Computed values

formula & symmetry & method & remark & result \\
\hline
La$_3$NiAl$_5$ & P$\bar{6}$2m & DFT (r2SCAN) & - & volume of the unit cell (9 atoms) 206.2 Å³; volume per atom 22.92 Å³ \\
zircon-type ScVO$_4$ & I4$_1$/amd & DFT-PBEsol & - & unit-cell volume 278.7 Å³; number of formula units Z 4 \\
CsPuCl$_6$ & P$\bar{3}$1c & r2SCAN+rVV10 & - & unit-cell volume 533.0 Å³; number of formula units Z 2; volume per atom 33.31 Å³ \\
PdIrGeSi & Cmmm & SevenNet-l3i5 (machine-learned potential) & doubtful: it relaxed to a cell whose proportions differ from the given one's by over 8% & volume of the conventional unit cell 245.1 Å³; number of atoms in the cell 16; volume per atom 15.32 Å³ \\
In$_5$P$_2$As$_2$Sb & Cm & MACE-MPA-0 (machine-learned potential) & - & conventional cell volume 588.2 Å³; number of atoms in the cell 20 \\
NbAgCu4 & F-43m & r2SCAN+SOC & - & conventional cell volume (24 atoms) 319.0 Å³; volume per atom 13.29 Å³ \\
Mg4Tm2ErNi4 & Immm & DFT-PBE & - & cell volume V (Z = 2) 417.6 Å³; volume per atom 18.98 Å³ \\
YTaO$_4$ & P2$_1$ & SevenNet-0+D3(BJ) (machine-learned potential) & - & unit cell volume (12 atoms) 144.0 Å³; volume per atom 12.00 Å³ \\
HfZr$_2$W$_3$N$_6$ & P3 & MS2 & - & unit cell volume 138.3 Å³; number of formula units Z 1 \\
HfZrTiSe$_6$ & P3m1 & HSE06+D3(BJ) & - & cell volume V (Z = 1) 203.2 Å³; volume per atom 22.58 Å³ \\
KCuZnTiSe$_3$S & Ama2 & DFT (r2SCAN) & - & cell volume V (32 atoms) 826.2 Å³; volume per atom 25.82 Å³ \\
PdIn$_2$ & I4/mcm & DFT (r2SCAN) & - & volume of the conventional unit cell 246.0 Å³; number of atoms in the cell 12 \\